Calculated properties

Compound	Symmetry	Functional	Result
Ra2NiNpO6	Fm-3m	r2SCAN+U shifted to the HSE06 gap	photon energy at which the direct absorption coefficient reaches 10 μm⁻¹ 4.14 eV; 589 nm absorption coefficient due to k-conserving transitions 0.00 per μm; η_max of an ideal 0.5 μm thick solar cell (direct transitions only) 0.7 %
PdPaI6	C2/m	r2SCAN+rVV10 shifted to the HSE06 gap	photon energy at which the direct absorption coefficient reaches 10 μm⁻¹ 1.34 eV; η_max of an ideal 0.5 μm thick solar cell (direct transitions only) 31.9 %
Fr2LiGdAt6	Fm-3m	r2SCAN+rVV10 shifted to the HSE06 gap	photon energy at which the direct absorption coefficient reaches 10 μm⁻¹ 4.42 eV; 589 nm absorption coefficient due to k-conserving transitions 0.00 per μm; η_max of an ideal 0.5 μm thick solar cell (direct transitions only) 1.4 %
K2NaIrH6	Fm-3m	r2SCAN shifted to the HSE06 gap	photon energy at which the direct absorption coefficient reaches 10 μm⁻¹ 5.24 eV; 589 nm absorption coefficient due to k-conserving transitions 0.00 per μm; η_max of an ideal 0.5 μm thick solar cell (direct transitions only) 0.0 %
Cs2TlIrBr6	Fm-3m	r2SCAN+rVV10 shifted to the HSE06 gap	photon energy at which the direct absorption coefficient reaches 10 μm⁻¹ 3.39 eV; 589 nm absorption coefficient due to k-conserving transitions 0.00 per μm; η_max of an ideal 0.5 μm thick solar cell (direct transitions only) 5.6 %
Ac2MgMnO6	Fm-3m	r2SCAN+U shifted to the HSE06 gap	photon energy at which the direct absorption coefficient reaches 10 μm⁻¹ 4.60 eV; 589 nm absorption coefficient due to k-conserving transitions 0.00 per μm; η_max of an ideal 0.5 μm thick solar cell (direct transitions only) 0.0 %
Y3Ga3Al2O12	Ia-3d	r2SCAN shifted to the HSE06 gap	photon energy at which the direct absorption coefficient reaches 10 μm⁻¹ 6.90 eV; 589 nm absorption coefficient due to k-conserving transitions 0.00 per μm; η_max of an ideal 0.5 μm thick solar cell (direct transitions only) 0.0 %
Ni4TiGeO8	F-43m	r2SCAN+U shifted to the HSE06 gap	photon energy at which the direct absorption coefficient reaches 10 μm⁻¹ 4.80 eV; 589 nm absorption coefficient due to k-conserving transitions 0.00 per μm; η_max of an ideal 0.5 μm thick solar cell (direct transitions only) 0.0 %